Computed values

- BeLiAs (P4/nmm, tetragonal): r2SCAN meta-GGA volume of the conventional unit cell (Z = 2) 86.52 Å³
- YSc5ZrC4Sb2HF (R3m, rhombohedral): r2SCAN meta-GGA volume of the conventional unit cell (hexagonal axes, Z = 3) 701.1 Å³
- SrV4O8 (C2/m): r2SCAN meta-GGA volume of the conventional unit cell 347.1 Å³, number of formula units Z 2, volume per atom 13.35 Å³
- CoAl (Pnma, orthorhombic): BEEF-vdW volume of the conventional unit cell (8 atoms) 96.75 Å³, volume per atom 12.09 Å³
- Ag: r2SCAN meta-GGA volume of the conventional unit cell 69.43 Å³, number of atoms in the cell 4
- ordered Mg0.75Cd0.25O (Pmm2, orthorhombic): r2SCAN meta-GGA volume of the conventional unit cell 97.84 Å³, number of atoms in the cell 8
- AlRbF4 (Pmmn, orthorhombic): r2SCAN meta-GGA volume of the conventional unit cell 327.1 Å³, number of formula units Z 4
- YSc2Ir9 (R-3m): r2SCAN meta-GGA volume of the conventional unit cell (hexagonal axes, 36 atoms) 607.3 Å³
- Zn6Se4TeS (C222, orthorhombic): DFT (PBEsol) volume of the conventional unit cell (24 atoms) 544.9 Å³
- GaZn2AuBa (Imm2, orthorhombic): r2SCAN meta-GGA volume of the conventional unit cell 224.3 Å³, number of formula units Z 2
- Ag3SbO4 (R3c, rhombohedral): MACE-MPA-0 (machine-learned potential) (remark: doubtful) volume of the conventional unit cell (hexagonal axes) 768.4 Å³, number of formula units Z 6, volume per atom 16.01 Å³
- InNiRhSc (F-43m, cubic): vdW-DF-cx volume of the conventional unit cell (16 atoms) 250.7 Å³, volume per atom 15.67 Å³
- PbH4 (C2/c, monoclinic): optB88-vdW volume of the conventional unit cell 317.9 Å³, number of atoms in the cell 20
- cubic ZrPbO3 (Pm-3m, cubic): r2SCAN meta-GGA volume of the conventional unit cell (5 atoms) 71.95 Å³
- ordered Ge0.5Si0.5O2 (P2221, orthorhombic): HSE12 volume of the conventional unit cell 189.4 Å³, number of atoms in the cell 12, volume per atom 15.79 Å³
- Co2CaN2 (I4/mcm, tetragonal): DFT (PBEsol) volume of the conventional unit cell (20 atoms) 270.4 Å³, volume per atom 13.52 Å³
- Heusler AlFe2V: PET-OMat-S (machine-learned potential) volume of the conventional unit cell (16 atoms) 185.4 Å³
- Ga4CuPd (P4/mmm, tetragonal): DFT (PBEsol) volume of the conventional unit cell (6 atoms) 98.57 Å³
- Os2B3C (Pmn21): DFT (PBE) volume of the conventional unit cell 109.6 Å³, number of formula units Z 2
- In3Ga3NAs5 (Pmm2): r2SCAN meta-GGA volume of the conventional unit cell 278.1 Å³, number of atoms in the cell 12
- Li6LaSc (P4/mmm): WC volume of the conventional unit cell 178.8 Å³, number of formula units Z 1
- Ni2RuSi4 (R-3m, rhombohedral): HSE06 hybrid DFT volume of the conventional unit cell (hexagonal axes) 276.8 Å³, number of atoms in the cell 21
- Ir2Ru4Ta3B6 (P1, triclinic): r2SCAN meta-GGA volume of the conventional unit cell 169.8 Å³, number of formula units Z 1
- TiO2 (P6222, hexagonal): Buckingham (force field) volume of the conventional unit cell 192.6 Å³, number of formula units Z 3
- BaLiSeH (P4/nmm, tetragonal): DFT-LDA volume of the conventional unit cell (8 atoms) 170.8 Å³
- tetragonal TiPbO3: DFT (PBE) volume of the conventional unit cell 70.47 Å³, number of atoms in the cell 5
- Y2CaSbN (P4/mmm, tetragonal): DFT (PBEsol) volume of the conventional unit cell 106.7 Å³, number of formula units Z 1
- Pt2RhCoLa8 (P2/m, monoclinic): r2SCAN meta-GGA volume of the conventional unit cell (Z = 1) 388.4 Å³
- Ga3PAs2 (Pmm2, orthorhombic): PET-OMat-S (machine-learned potential) volume of the conventional unit cell 273.5 Å³, number of formula units Z 2
- Ga5InAsP2Sb3 (Cm, monoclinic): SevenNet-l3i5 (machine-learned potential) volume of the conventional unit cell (Z = 2) 631.9 Å³
- PdCaO2 (Cmcm, orthorhombic): r2SCAN meta-GGA volume of the conventional unit cell (16 atoms) 229.4 Å³
- Ta2F (C2/m, monoclinic): PET-MAD-S 1.6 (machine-learned potential) volume of the conventional unit cell (Z = 2) 96.04 Å³